First-principles data

cubic InNi6Y12 (space group Im-3) / r2SCAN meta-GGA / unit cell volume (38 atoms) 921.9 Å³
In2GaBSbP3 (space group Pmm2) / r2SCAN meta-GGA / unit cell volume (8 atoms) 178.4 Å³
orthorhombic Sc9Se2 (space group Cmc21) / r2SCAN meta-GGA / unit cell volume (Z = 8) 1952 Å³
tetragonal Pt4Rh5 (space group I4/mmm) / r2SCAN meta-GGA / unit cell volume 260.3 Å³ / number of atoms in the cell 18